Calculations on Ag2Rh3Sr8 (space group Cmmm, orthorhombic) with DFT-r2SCAN yield an ε2 at 0.5 eV excluding the intraband (Drude) term of 41, an ε2 at 0.75 eV excluding the intraband (Drude) term of 38, an ε2 at 1 eV excluding the intraband (Drude) term of 30, an ε2 at 1.25 eV excluding the intraband (Drude) term of 27, an ε2 at 1.5 eV excluding the intraband (Drude) term of 20 and an ε2 at 2 eV excluding the intraband (Drude) term of 11.

With DFT-r2SCAN, we obtain for AgLaSi2 (space group P2_1/m, monoclinic) an ε2 at 3 eV excluding the intraband (Drude) term of 15 and an ε2 at 5 eV excluding the intraband (Drude) term of 7.7.

Calculations on Ir6InB5 (space group C2/m) with DFT-r2SCAN yield an ε2 at 0.5 eV excluding the intraband (Drude) term of 60, an ε2 at 0.75 eV excluding the intraband (Drude) term of 32, an ε2 at 1 eV excluding the intraband (Drude) term of 28, an ε2 at 1.25 eV excluding the intraband (Drude) term of 26, an ε2 at 1.5 eV excluding the intraband (Drude) term of 25 and an ε2 at 2 eV excluding the intraband (Drude) term of 21.

With DFT-r2SCAN, we obtain for B2Nb2Ru5Si (space group P4/mbm, tetragonal) an ε2 at 0.5 eV excluding the intraband (Drude) term of 37, an ε2 at 0.75 eV excluding the intraband (Drude) term of 8.7, an ε2 at 1 eV excluding the intraband (Drude) term of 8.1, an ε2 at 1.25 eV excluding the intraband (Drude) term of 14, an ε2 at 1.5 eV excluding the intraband (Drude) term of 23 and an ε2 at 2 eV excluding the intraband (Drude) term of 28.

With DFT-r2SCAN, we obtain for CuMg14Sb (space group P-6m2, hexagonal) an ε2 at 3 eV excluding the intraband (Drude) term of 5.4 and an ε2 at 5 eV excluding the intraband (Drude) term of 1.2.

With DFT-r2SCAN, we obtain for VCoRuZn (space group F-43m) an ε2 at 3 eV excluding the intraband (Drude) term of 25 and an ε2 at 5 eV excluding the intraband (Drude) term of 8.7.

With DFT-r2SCAN, we obtain for Ag2SbTe (space group Amm2) an ε2 at 3 eV excluding the intraband (Drude) term of 11 and an ε2 at 5 eV excluding the intraband (Drude) term of 6.4.

Calculations on HfGa2-type Al2Ti with DFT-r2SCAN yield an ε2 at 0.5 eV excluding the intraband (Drude) term of 66, an ε2 at 0.75 eV excluding the intraband (Drude) term of 48, an ε2 at 1 eV excluding the intraband (Drude) term of 37, an ε2 at 1.25 eV excluding the intraband (Drude) term of 31, an ε2 at 1.5 eV excluding the intraband (Drude) term of 27 and an ε2 at 2 eV excluding the intraband (Drude) term of 21.

Calculations on In2IrPd (space group P4/mmm, tetragonal) with DFT-r2SCAN yield an ε2 at 0.5 eV excluding the intraband (Drude) term of 29, an ε2 at 0.75 eV excluding the intraband (Drude) term of 21, an ε2 at 1 eV excluding the intraband (Drude) term of 9.9, an ε2 at 1.25 eV excluding the intraband (Drude) term of 6.3, an ε2 at 1.5 eV excluding the intraband (Drude) term of 6.4 and an ε2 at 2 eV excluding the intraband (Drude) term of 8.3.

With DFT-r2SCAN, we obtain for LaZn3Ga (space group I4mm) an ε2 at 0.5 eV excluding the intraband (Drude) term of 35, an ε2 at 0.75 eV excluding the intraband (Drude) term of 31, an ε2 at 1 eV excluding the intraband (Drude) term of 25, an ε2 at 1.25 eV excluding the intraband (Drude) term of 23, an ε2 at 1.5 eV excluding the intraband (Drude) term of 18 and an ε2 at 2 eV excluding the intraband (Drude) term of 20.

Calculations on ScRu2Ga (space group P4/mmm) with DFT-r2SCAN yield an ε2 at 0.5 eV excluding the intraband (Drude) term of 49, an ε2 at 0.75 eV excluding the intraband (Drude) term of 18, an ε2 at 1 eV excluding the intraband (Drude) term of 11, an ε2 at 1.25 eV excluding the intraband (Drude) term of 10, an ε2 at 1.5 eV excluding the intraband (Drude) term of 11 and an ε2 at 2 eV excluding the intraband (Drude) term of 12.

Calculations on LaAuZnAl2 (space group I-4m2) with DFT-r2SCAN yield an ε2 at 3 eV excluding the intraband (Drude) term of 9.9 and an ε2 at 5 eV excluding the intraband (Drude) term of 7.2.

Calculations on Ge2SnY (space group P4/mmm, tetragonal) with DFT-r2SCAN yield an ε2 at 3 eV excluding the intraband (Drude) term of 14 and an ε2 at 5 eV excluding the intraband (Drude) term of 6.5.

With DFT-r2SCAN, we obtain for Mg3NiPd2 (space group P4/mmm, tetragonal) an ε2 at 3 eV excluding the intraband (Drude) term of 10 and an ε2 at 5 eV excluding the intraband (Drude) term of 3.7.

With DFT-r2SCAN, we obtain for Ag2Ca4N (space group I4_1/amd, tetragonal) an ε2 at 0.5 eV excluding the intraband (Drude) term of 36, an ε2 at 0.75 eV excluding the intraband (Drude) term of 20, an ε2 at 1 eV excluding the intraband (Drude) term of 8.3, an ε2 at 1.25 eV excluding the intraband (Drude) term of 4.8, an ε2 at 1.5 eV excluding the intraband (Drude) term of 1.6 and an ε2 at 2 eV excluding the intraband (Drude) term of 10.

Calculations on Ir4La2Sb3Sc (space group P-4m2, tetragonal) with DFT-r2SCAN yield an ε2 at 3 eV excluding the intraband (Drude) term of 15 and an ε2 at 5 eV excluding the intraband (Drude) term of 11.